Calculated properties

ThC (thorium monocarbide) (P-3m1); DFT-PBEsol; total magnetic moment 0.00 μB per formula unit
Cs3Au3As2 (R-3m); r²SCAN+rVV10; total magnetic moment 0.00 μB per formula unit
LaTiSbO6 (P312); DFT-HSE06; total magnetic moment 0.00 μB per formula unit
Cu2Mn3V(PO4)6 (P1); r²SCAN+U; total magnetic moment 6.00 μB per formula unit
Na3BO3 (sodium orthoborate) (P21/c); DFT-PBEsol; total magnetic moment 0.00 μB per formula unit
NbReO6 (R3); r²SCAN+rVV10; total magnetic moment 0.00 μB per formula unit
MnPdTe2 (P-3m1); DFT (LDA); total magnetic moment 3.45 μB per formula unit
MgCd2(PO4)2 (P-1); r²SCAN+U; total magnetic moment 0.00 μB per formula unit
Heusler Co2MnSi (Fm-3m); DFT-r2SCAN; total magnetic moment 5.0 μB per formula unit
VSbO2 (C2/m); r²SCAN+U; total magnetic moment 2.2 μB per formula unit
BaRuO2S (P4/mmm); DFT-PBE (remark: doubtful; another spin order may be lower); total magnetic moment 2.12 μB per formula unit
CaMnSi (P4/nmm); DFT-r2SCAN; total magnetic moment 0.00 μB per formula unit
Ti6GaC5Sb (P-3m1); DFT-r2SCAN; total magnetic moment 0.00 μB per formula unit
GdRuSi (P4/nmm); DFT-PBEsol; total magnetic moment 7.38 μB per formula unit
La4ThSb5 (I4/m); DFT-PBEsol; total magnetic moment 0.00 μB per formula unit
Ce2Zn17 (R-3m); MS-B86bl (remark: other calculations of this phase find no net moment); total magnetic moment 1.67 μB per formula unit
PbTi2NbO6 (R32); DFT-PBEsol; total magnetic moment 0.00 μB per formula unit
NiCrF5 (C2/c); DFT-HSE06 (remark: other calculations of this phase find no net moment); total magnetic moment 5.00 μB per formula unit
LaThIr2 (Pmmn); DFT-PBE; total magnetic moment 0.00 μB per formula unit
chalcopyrite GaAlAs2; DFT-r2SCAN; total magnetic moment 0.00 μB per formula unit
Bi4SnTe7 (P-3m1); vdW-DF-cx; total magnetic moment 0.00 μB per formula unit
KCuHfS3 (Cmcm); DFT-r2SCAN; total magnetic moment 0.00 μB per formula unit
IrSbTe (P213); DFT-r2SCAN; total magnetic moment 0.00 μB per formula unit
PdRe2O8 (C2221); vdW-DF3-opt2; total magnetic moment 0.00 μB per formula unit